Simulation summary

Formula & Symmetry & Theory & Result \\
\hline
Ti$_{5}$TaC$_{6}$ (titanium tantalum carbide) & C2/m & r²SCAN & shear modulus 209 GPa; Young's modulus 501 GPa \\
LiTl$_{2}$SrI$_{5}$ (lithium thallium strontium iodide) & Cmc2$_{1}$ & r2SCAN+rVV10 & formation energy relative to the convex hull 6 meV atom⁻¹; crystal binding energy relative to isolated atoms 3.00 eV per atom; mass density 5.48 g cm⁻³; formation energy E$_{f}$ calculated with spin–orbit coupling (SOC) -1.224 eV per atom \\